Simulation summary

Within r²SCAN+rVV10, Cu2IBr (I-42d) is found to have an electric field gradient (EFG) Vzz at copper nuclei of -0.181 ×10²¹ V/m², an EFG asymmetry parameter η at the Cu site of 0.83, an absolute value of the nuclear quadrupole coupling constant of copper of 0.961 MHz, a highest-frequency Cu NQR line of 0.533 MHz, an electric field gradient (EFG) Vzz at iodine nuclei of -2.25 ×10²¹ V/m² and an EFG asymmetry parameter η at the I site of 0.00.

Within r2SCAN, BiInPd2 (Pbcm) is found to have an electric field gradient (EFG) Vzz at indium nuclei of 6.43 ×10²¹ V/m², an EFG asymmetry parameter η at the In site of 0.66, an absolute value of the nuclear quadrupole coupling constant of indium of 120 MHz, a highest-frequency In NQR line of 19.3 MHz, an electric field gradient (EFG) Vzz at bismuth nuclei of 5.72 ×10²¹ V/m² and an EFG asymmetry parameter η at the Bi site of 0.63.

Within r2SCAN, FeMn2V8 (C2/m) is found to have an electric field gradient (EFG) Vzz at manganese nuclei of 0.74 ×10²¹ V/m², an EFG asymmetry parameter η at the Mn site of 0.27, an absolute value of the nuclear quadrupole coupling constant of manganese of 5.93 MHz, a highest-frequency Mn NQR line of 1.75 MHz, an electric field gradient (EFG) Vzz at iron nuclei of 2.32 ×10²¹ V/m² and an EFG asymmetry parameter η at the Fe site of 0.37.

Within r2SCAN, La2YCu6 (P6/mmm) is found to have an electric field gradient (EFG) Vzz at copper nuclei of 5.84 ×10²¹ V/m², an EFG asymmetry parameter η at the Cu site of 0.32, an absolute value of the nuclear quadrupole coupling constant of copper of 31.1 MHz and a highest-frequency Cu NQR line of 15.8 MHz.

Ir5NiHf6 (Immm) was studied in r2SCAN, where its electric field gradient (EFG) Vzz at nickel nuclei equals -1.27 ×10²¹ V/m², its EFG asymmetry parameter η at the Ni site equals 0.21, its absolute value of the nuclear quadrupole coupling constant of nickel equals 4.97 MHz and its highest-frequency Ni NQR line equals 2.50 MHz.

manganese(II) fluorosulfate (P-3) was studied in r²SCAN+U+rVV10, where its electric field gradient (EFG) Vzz at manganese nuclei equals -0.156 ×10²¹ V/m², its EFG asymmetry parameter η at the Mn site equals 0.00, its absolute value of the nuclear quadrupole coupling constant of manganese equals 1.25 MHz, its highest-frequency Mn NQR line equals 0.374 MHz, its electric field gradient (EFG) Vzz at sulfur nuclei equals 8.02 ×10²¹ V/m² and its EFG asymmetry parameter η at the S site equals 0.00.

Within r2SCAN, AgAl(SeO4)2 (P-3) is found to have an electric field gradient (EFG) Vzz at silver nuclei of 2.95 ×10²¹ V/m², an EFG asymmetry parameter η at the Ag site of 0.00, an electric field gradient (EFG) Vzz at aluminum nuclei of -0.191 ×10²¹ V/m², an EFG asymmetry parameter η at the Al site of 0.00, an absolute value of the nuclear quadrupole coupling constant of aluminum of 0.676 MHz and a highest-frequency Al NQR line of 0.203 MHz.

Within r²SCAN+rVV10, SnCs4S4 (P42/nmc) is found to have an electric field gradient (EFG) Vzz at sulfur nuclei of 14.2 ×10²¹ V/m², an EFG asymmetry parameter η at the S site of 0.13, an absolute value of the nuclear quadrupole coupling constant of sulfur of 23.8 MHz and a highest-frequency S NQR line of 11.9 MHz.

RhCo3 (Pmm2) was studied in r2SCAN, where its electric field gradient (EFG) Vzz at rhodium nuclei equals 1.65 ×10²¹ V/m² and its EFG asymmetry parameter η at the Rh site equals 0.24.

Within r2SCAN, ZnMn2Ge (P4/mmm) is found to have an electric field gradient (EFG) Vzz at manganese nuclei of 4.71 ×10²¹ V/m², an EFG asymmetry parameter η at the Mn site of 0.48, an absolute value of the nuclear quadrupole coupling constant of manganese of 37.6 MHz, a highest-frequency Mn NQR line of 10.8 MHz, an electric field gradient (EFG) Vzz at zinc nuclei of -4.61 ×10²¹ V/m² and an EFG asymmetry parameter η at the Zn site of 0.00.

Within r2SCAN, Sn2In3CoSc3 (P-62m) is found to have an electric field gradient (EFG) Vzz at tin nuclei of -11.0 ×10²¹ V/m² and an EFG asymmetry parameter η at the Sn site of 0.00.

Pd3K2Te4 (Fmmm) was studied in r²SCAN+rVV10, where its electric field gradient (EFG) Vzz at potassium nuclei equals 1.32 ×10²¹ V/m², its EFG asymmetry parameter η at the K site equals 0.07, its absolute value of the nuclear quadrupole coupling constant of potassium equals 1.92 MHz, its highest-frequency K NQR line equals 0.961 MHz, its electric field gradient (EFG) Vzz at tellurium nuclei equals -2.33 ×10²¹ V/m² and its EFG asymmetry parameter η at the Te site equals 0.22.

Within r2SCAN, AuTi4GeC2 (P-6m2) is found to have an electric field gradient (EFG) Vzz at germanium nuclei of -21.9 ×10²¹ V/m², an EFG asymmetry parameter η at the Ge site of 0.00, an absolute value of the nuclear quadrupole coupling constant of germanium of 104 MHz, a highest-frequency Ge NQR line of 17.3 MHz, an electric field gradient (EFG) Vzz at carbon nuclei of 0.13 ×10²¹ V/m² and an EFG asymmetry parameter η at the C site of 0.00.

Bi(SO4)F (Pnma) was studied in r2SCAN, where its electric field gradient (EFG) Vzz at bismuth nuclei equals -15.3 ×10²¹ V/m², its EFG asymmetry parameter η at the Bi site equals 0.08, its absolute value of the nuclear quadrupole coupling constant of bismuth equals 156 MHz, its highest-frequency Bi NQR line equals 26.0 MHz, its electric field gradient (EFG) Vzz at sulfur nuclei equals -1.76 ×10²¹ V/m² and its EFG asymmetry parameter η at the S site equals 0.80.

Within r²SCAN+rVV10, OsAgLi2Cl8 (P-1) is found to have an electric field gradient (EFG) Vzz at lithium nuclei of -0.064 ×10²¹ V/m², an EFG asymmetry parameter η at the Li site of 0.95, an absolute value of the nuclear quadrupole coupling constant of lithium of 0.062 MHz, a highest-frequency Li NQR line of 0.035 MHz and an EFG asymmetry parameter η at the Ag site of 0.50.

Within r2SCAN, CdBaP4O12 (P21/c) is found to have an electric field gradient (EFG) Vzz at barium nuclei of -8.80 ×10²¹ V/m², an EFG asymmetry parameter η at the Ba site of 0.92, an absolute value of the nuclear quadrupole coupling constant of barium of 50.2 MHz, a highest-frequency Ba NQR line of 28.5 MHz, an electric field gradient (EFG) Vzz at cadmium nuclei of -4.98 ×10²¹ V/m² and an EFG asymmetry parameter η at the Cd site of 0.65.

InCuRbBr6 (P1) was studied in r²SCAN+U+rVV10, where its electric field gradient (EFG) Vzz at rubidium nuclei equals -1.48 ×10²¹ V/m², its EFG asymmetry parameter η at the Rb site equals 1, its absolute value of the nuclear quadrupole coupling constant of rubidium equals 4.77 MHz, its highest-frequency Rb NQR line equals 2.75 MHz, its electric field gradient (EFG) Vzz at copper nuclei equals 14.1 ×10²¹ V/m² and its EFG asymmetry parameter η at the Cu site equals 0.51.

Ca2IrCuGa (Imm2) was studied in r2SCAN, where its electric field gradient (EFG) Vzz at calcium nuclei equals -3.46 ×10²¹ V/m², its EFG asymmetry parameter η at the Ca site equals 0.75, its absolute value of the nuclear quadrupole coupling constant of calcium equals 3.41 MHz, its highest-frequency Ca NQR line equals 0.688 MHz, its electric field gradient (EFG) Vzz at copper nuclei equals -8.48 ×10²¹ V/m² and its EFG asymmetry parameter η at the Cu site equals 0.55.

Cu2AgPS4 (I-42m) was studied in r2SCAN, where its electric field gradient (EFG) Vzz at phosphorus nuclei equals 0.043 ×10²¹ V/m², its EFG asymmetry parameter η at the P site equals 0.00, its electric field gradient (EFG) Vzz at sulfur nuclei equals 17.6 ×10²¹ V/m², its EFG asymmetry parameter η at the S site equals 0.15, its absolute value of the nuclear quadrupole coupling constant of sulfur equals 29.6 MHz and its highest-frequency S NQR line equals 14.8 MHz.

Within r²SCAN+U, quadruple perovskite Mn4Cu3GdO12 is found to have an electric field gradient (EFG) Vzz at gadolinium nuclei of 0.00 ×10²¹ V/m², an electric field gradient (EFG) Vzz at copper nuclei of -9.58 ×10²¹ V/m², an EFG asymmetry parameter η at the Cu site of 0.24, an absolute value of the nuclear quadrupole coupling constant of copper of 50.9 MHz, a highest-frequency Cu NQR line of 25.7 MHz and an electric field gradient (EFG) Vzz at manganese nuclei of -1.13 ×10²¹ V/m².

Ni4HoP2 (P42/mnm) was studied in r2SCAN, where its electric field gradient (EFG) Vzz at nickel nuclei equals -1.56 ×10²¹ V/m², its EFG asymmetry parameter η at the Ni site equals 0.24, its absolute value of the nuclear quadrupole coupling constant of nickel equals 6.12 MHz, its highest-frequency Ni NQR line equals 3.09 MHz, its electric field gradient (EFG) Vzz at phosphorus nuclei equals 2.37 ×10²¹ V/m² and its EFG asymmetry parameter η at the P site equals 0.71.

Within r2SCAN, Ni2Hf2Sc (P4/mbm) is found to have an electric field gradient (EFG) Vzz at scandium nuclei of 4.85 ×10²¹ V/m², an EFG asymmetry parameter η at the Sc site of 0.00, an absolute value of the nuclear quadrupole coupling constant of scandium of 25.8 MHz, a highest-frequency Sc NQR line of 5.52 MHz, an electric field gradient (EFG) Vzz at hafnium nuclei of 13.2 ×10²¹ V/m² and an EFG asymmetry parameter η at the Hf site of 0.14.

Within r2SCAN, Ir2V3Nb3 (R32) is found to have an electric field gradient (EFG) Vzz at niobium nuclei of 9.31 ×10²¹ V/m², an EFG asymmetry parameter η at the Nb site of 0.02, an absolute value of the nuclear quadrupole coupling constant of niobium of 72.0 MHz, a highest-frequency Nb NQR line of 12.0 MHz and an electric field gradient (EFG) Vzz at vanadium nuclei of 0.25 ×10²¹ V/m².

Ga2YLaO6 (Pmc21) was studied in r2SCAN, where its electric field gradient (EFG) Vzz at gallium nuclei equals -0.95 ×10²¹ V/m², its EFG asymmetry parameter η at the Ga site equals 0.88, its absolute value of the nuclear quadrupole coupling constant of gallium equals 3.94 MHz and its highest-frequency Ga NQR line equals 2.21 MHz.